Simulation summary

According to DFT (r2SCAN), Dy2SiTe (Pm, no. 6) has an atomic volume of 27.3 Å³/atom.

At the DFT (LDA) level, KLaCu2Sb2 (C2/m, no. 12) shows an atomic volume of 24.4 Å³/atom.